Calculated properties

Crystal & Symmetry & Case & Method & Remark & Result \\
\hline
Sc5Co4Ni & P4/mmm & - & r²SCAN & - & elastic modulus c11 197 GPa; elastic modulus c12 58.4 GPa; elastic modulus c13 55.8 GPa; elastic modulus c33 195 GPa; elastic modulus c44 58.9 GPa; elastic modulus c66 61.3 GPa \\
Ca3OTe2 & C2/c & - & r²SCAN+rVV10 & - & number of 2p electrons per oxygen atom in filled states 5.4; O 2p-band center vs. VBM (occupied states) -2.43 eV; number of 5s electrons per tellurium atom in filled states 1.8; Te 5s-band center vs. VBM (occupied states) -9.87 eV; number of 5p electrons per tellurium atom in filled states 5.4; Te 5p-band center vs. VBM (occupied states) -1.41 eV \\
CuAl3 & P63/mmc & constrained to the RhAl3 lattice & r²SCAN & - & density of electronic states g(E) within roughly 0.2 eV on either side of the Fermi level 0.390 states/eV per atom \\
C2H8INS & P21/c & - & r²SCAN+rVV10 & - & distance to the convex hull 73 meV per atom; E_coh 3.60 eV/atom; ρ 2.21 g/cm³; DFT+SOC formation energy -0.254 eV/atom \\
Bi2Te3-type diindium tritelluride & R-3m & 2D slab, 3-layer-thick film & optB88-vdW & - & energy of cleavage 0.43 J/m² \\
LiMgPdSn & F-43m & - & r²SCAN & - & Re εr at 633 nm wavelength 0.03; imaginary relative permittivity (2nk) at 633 nm 1.2 \\
AlGaN2 (0001)/ScCo interface & - & - & r²SCAN with HSE06 band edges & this method failed its lab check & n-SBH 0.47 eV; p-SBH 3.72 eV \\
half-Heusler TaPtGa & - & Sn at the Ga position, in the growth environment that most promotes this defect & r²SCAN with HSE06 band edges & further charges may be stable & formation energy (EF = Eg/2) 0.16 eV \\